First-principles data

r²SCAN gives Sc2NiIrGa4 [Amm2] an interband contribution to ε_2 at 3 eV of 14 and an interband contribution to ε_2 at 5 eV of 9.4.
r²SCAN gives Ir2CrAl [I4/mmm] an interband contribution to ε_2 at 3 eV of 21 and an interband contribution to ε_2 at 5 eV of 10.
r²SCAN predicts that orthorhombic Pd5Ir [Cmmm, #65] has an interband contribution to ε_2 at 0.5 eV of 175, an interband contribution to ε_2 at 0.75 eV of 102, an interband contribution to ε_2 at 1 eV of 59, an interband contribution to ε_2 at 1.25 eV of 43, an interband contribution to ε_2 at 1.5 eV of 34 and an interband contribution to ε_2 at 2 eV of 23.
r²SCAN gives orthorhombic Ni4SmSi [Cmmm, #65] an interband contribution to ε_2 at 0.5 eV of 93, an interband contribution to ε_2 at 0.75 eV of 63, an interband contribution to ε_2 at 1 eV of 44, an interband contribution to ε_2 at 1.25 eV of 36, an interband contribution to ε_2 at 1.5 eV of 26 and an interband contribution to ε_2 at 2 eV of 17.
r²SCAN predicts that rhombohedral NiCo3Mg2 [R-3m, #166] has an interband contribution to ε_2 at 3 eV of 9.6 and an interband contribution to ε_2 at 5 eV of 7.3.
r²SCAN predicts that tetragonal Cu2NdSi2 [I4/mmm, #139] has an interband contribution to ε_2 at 0.5 eV of 14, an interband contribution to ε_2 at 0.75 eV of 14, an interband contribution to ε_2 at 1 eV of 12, an interband contribution to ε_2 at 1.25 eV of 15, an interband contribution to ε_2 at 1.5 eV of 20 and an interband contribution to ε_2 at 2 eV of 19.
r²SCAN predicts that orthorhombic Ir4MoNb3 [Pmmm, #47] has an interband contribution to ε_2 at 0.5 eV of 57, an interband contribution to ε_2 at 0.75 eV of 37, an interband contribution to ε_2 at 1 eV of 30, an interband contribution to ε_2 at 1.25 eV of 22, an interband contribution to ε_2 at 1.5 eV of 20 and an interband contribution to ε_2 at 2 eV of 27.